First-principles data

Compound & Space group & Theory & Result & measured \\
\hline
O4 Si1 Ti1 & C2, #5 & DFT (PBEsol) & shear modulus (Hill average) 14.22 GPa; Young's modulus (Hill average) 31.07 GPa; Poisson's ratio (Hill average) 0.092; longitudinal speed of sound in a polycrystal 3.848 km/s; transverse speed of sound in a polycrystal 2.579 km/s; elastic Debye temperature 319.4 K & - \\
In2GaPSb2 & I-4m2 & DFT (PBEsol) & shear modulus (Hill average) 26.78 GPa; Young's modulus (Hill average) 68.59 GPa; elastic constant C11 92.82 GPa; elastic constant C12 23.32 GPa; elastic constant C13 39.87 GPa; elastic constant C33 77.42 GPa & - \\
L10 TiAl & - & PET-OMAD-S (machine-learned potential) & shear modulus (Hill average) 61.78 GPa; Young's modulus (Hill average) 155.5 GPa; highest zone-centre vibration of the computed cell 327.9 cm⁻¹; Poisson's ratio (Hill average) 0.259; longitudinal speed of sound in a polycrystal 6.942 km/s; transverse speed of sound in a polycrystal 3.960 km/s & TiAl (L1_0 (gamma), P4/mmm): Young's modulus 176.9 GPa (polycrystal, 298 K, single-phase, composition off-stoichiometric, as extruded, tensile test); TiAl (γ, P4/mmm): shear modulus 75.7 GPa (298 K), Poisson's ratio 0.238 \\
H1 I3 K4 & Pm$\bar{3}$m, #221 & DFT (PBEsol) & shear modulus (Hill average) 6.49 GPa; Young's modulus (Hill average) 16.54 GPa; highest zone-centre vibration of the computed cell 212.6 cm⁻¹; Poisson's ratio (Hill average) 0.275; longitudinal speed of sound in a polycrystal 2.754 km/s; transverse speed of sound in a polycrystal 1.533 km/s & - \\